Compound; Method; Remark; Result
Pnma LaAsTe(100) on F-43m SiGe(110); r²SCAN+rVV10; -; "work of separation 0.78 J/m²; shortest distance across 2.63 Å; interface dipole -2.51 eV"
Fm-3m LiI(111)/Fm-3m Li₂Se(111); r²SCAN+rVV10; -; "work of separation 0.597 J/m²; shortest distance across 2.49 Å; interface dipole -0.138 eV"
Au(111) coating on Sr-terminated orthorhombic perovskite-structured SrSnO₃(010); r²SCAN+rVV10; this method failed a lab check: a work of adhesion's change between two substrates; "work of separation 0.77 J/m²; work of adhesion (at most twice the metal's surface energy) 0.77 J/m²; contact angle 112 degrees"
Fm-3m YH2(110) on Pnma NiGe(001); r²SCAN+rVV10; -; "work of separation 1.69 J/m²; shortest distance across 2.53 Å; contact potential -2.84 eV"
I4/mmm K₂HgO₂(001)/F-43m GaAs(100), fit 2; r²SCAN+rVV10; -; "work of separation 0.705 J/m²; shortest distance across 1.97 Å; interface dipole -3.63 eV"
Fm-3m RbF(100) on Pm-3m PbTiO3(100); r²SCAN+rVV10; -; "work of separation 1.64 J/m²; shortest distance across 2.09 Å; interface dipole -2.47 eV"
CuAu(101) on LiCl(001) (rock salt structure); r²SCAN+rVV10; this method failed a lab check: a work of adhesion's change between two substrates; "work of separation 0.38 J/m²; work of adhesion (at most twice the metal's surface energy) 0.38 J/m²; contact angle 137 degrees"
I4/mmm Pa(101) on P42/mnm IrO2(110); r²SCAN+rVV10; -; "work of separation 6.65 J/m²; shortest distance across 2.21 Å; contact potential -2.48 eV"